{"formula": "W3Mo3Cr2N8", "sg": "P3m1, No. 156", "case": "molybdenum-site tin (site 2 of 3), 16.7% Sn", "xc": "DFT (PBEsol)", "density of states within about 0.4 eV of the Fermi energy [states/eV per atom]": 0.463}
{"formula": "NbF4", "sg": "I4/mmm", "xc": "r²SCAN+rVV10", "rms atomic displacement of niobium per Cartesian direction at 0 K [Å]": 0.036, "rms atomic displacement of fluorine per Cartesian direction at 0 K [Å]": 0.070}
{"formula": "CsAgBr2", "sg": "P4/nmm, No. 129", "xc": "r²SCAN+rVV10 shifted to the HSE06 gap", "refractive index perpendicular to the c axis at 589 nm": 1.89, "refractive index along the c axis at 589 nm": 1.88}
{"formula": "AgRhS2", "sg": "P21/m", "case": "holes", "xc": "r²SCAN+SOC", "remark": "The undoped crystal's own electrons and holes change the coefficient by 10 μV/K or more up to 10¹⁸ per cm³ at 600 K and up to 10¹⁹ at 900 K, and the second set's often at heavier doping and lower temperature too. Those values, of which some even have their sign reversed, hang on the gap, and on giving electrons and holes the same relaxation time. r2SCAN usually makes a gap too narrow. HSE06 gives these bands a gap of 1.62 eV", "Seebeck coefficient at 300 K and a carrier concentration of 1e+18 cm⁻³ [uV/K]": 691, "Seebeck coefficient at 300 K and a carrier concentration of 1e+19 cm⁻³ [uV/K]": 493, "Seebeck coefficient at 300 K and a carrier concentration of 1e+20 cm⁻³ [uV/K]": 296, "Seebeck coefficient at 300 K and a carrier concentration of 1e+21 cm⁻³ [uV/K]": 115}